{"formula": "Sr2ZnGe2O7 melilite", "xc": "r2SCAN", "unit cell volume [Å³]": 354.2, "number of formula units Z": 2, "volume per atom [Å³]": 14.76}
{"formula": "wurtzite-stannite copper zinc tin selenide", "xc": "PBEsol", "unit cell volume (16 atoms) [Å³]": 362.3, "volume per atom [Å³]": 22.64}
{"formula": "LaSc3S6", "sg": "P2_1/m", "xc": "r²SCAN+rVV10", "unit cell volume [Å³]": 419.2, "number of formula units Z": 2, "volume per atom [Å³]": 20.96}
{"formula": "RuNi3Si8", "sg": "Pm-3m", "xc": "MACE-MPA-0 (machine-learned potential)", "unit cell volume [Å³]": 166.5, "number of formula units Z": 1}
{"formula": "ScNbAl2Sb2", "sg": "F222", "xc": "PBEsol", "unit cell volume [Å³]": 463.1, "number of atoms in the cell": 24, "volume per atom [Å³]": 19.30}
{"formula": "YTaIr2Sb2", "sg": "Pmn21", "xc": "PET-MAD-S 1.6 (machine-learned potential)", "unit cell volume [Å³]": 259.7, "number of atoms in the cell": 12}
{"formula": "SrLi6Zn4", "sg": "P-6m2", "xc": "r²SCAN+rVV10+SOC", "unit cell volume (Z = 1) [Å³]": 210.8, "volume per atom [Å³]": 19.17}
{"formula": "VFeP", "sg": "F-43m", "xc": "AM05", "unit cell volume [Å³]": 146.5, "number of formula units Z": 4}
{"formula": "Ta2NbSi", "sg": "Ama2", "xc": "r2SCAN", "unit cell volume [Å³]": 265.1, "number of atoms in the cell": 16}
{"formula": "plumbous oxide (PbO)", "sg": "C2/c", "xc": "r²SCAN+rVV10", "unit cell volume (96 atoms) [Å³]": 1831}
{"formula": "Ti5VPd3", "sg": "Fmm2", "xc": "MACE-MPA-0 (machine-learned potential)", "unit cell volume [Å³]": 565.7, "number of atoms in the cell": 36}
{"formula": "barium diiodide (BaI2)", "sg": "Fm-3m", "xc": "r²SCANh", "unit cell volume (Z = 4) [Å³]": 575.6, "volume per atom [Å³]": 47.97}
{"formula": "CdZn5Te6", "sg": "Pmm2", "xc": "r2SCAN", "unit cell volume (Z = 1) [Å³]": 355.3}
{"formula": "HfMoO5", "sg": "Pm", "xc": "PET-MAD-S 1.6 (machine-learned potential)", "unit cell volume [Å³]": 183.0, "number of formula units Z": 2, "volume per atom [Å³]": 13.07}
{"formula": "GdCI", "sg": "C2/m", "xc": "r²SCAN+rVV10", "unit cell volume [Å³]": 301.8, "number of atoms in the cell": 12}
{"formula": "LuAuO2", "sg": "P6_3/mmc", "xc": "r2SCAN", "unit cell volume [Å³]": 125.0, "number of formula units Z": 2}
{"formula": "ZrTiN2", "sg": "P-3m1", "xc": "SevenNet-l3i5 (machine-learned potential)", "unit cell volume [Å³]": 45.68, "number of atoms in the cell": 4}
{"formula": "Sr2HfSnO6", "sg": "P4/mcc", "xc": "MACE-MPA-0 (machine-learned potential)", "unit cell volume (Z = 2) [Å³]": 276.1}
{"formula": "LaZn2Al2", "sg": "I4/mmm", "xc": "PBEsol", "unit cell volume [Å³]": 192.9, "number of formula units Z": 2}
{"formula": "ordered In0.75Ga0.25Se", "sg": "Cm", "xc": "r²SCAN+D3(BJ)-ATM", "unit cell volume (16 atoms) [Å³]": 455.9}
{"formula": "TaTi4Nb4", "sg": "Fmm2", "xc": "r²SCAN+D3(BJ)", "unit cell volume (Z = 4) [Å³]": 619.7, "volume per atom [Å³]": 17.21}
{"formula": "CdSnCuO3", "sg": "Pmm2", "xc": "revTPSS", "unit cell volume (12 atoms) [Å³]": 213.4}
{"formula": "Zr2N2O", "sg": "I4/mmm", "xc": "LDA", "unit cell volume (Z = 2) [Å³]": 172.2}
{"formula": "ordered Zn0.3Cd0.1Hg0.6S0.4Te0.6", "sg": "Pm", "xc": "PET-OMat-S+D3(BJ) (machine-learned potential)", "unit cell volume [Å³]": 581.4, "number of atoms in the cell": 20}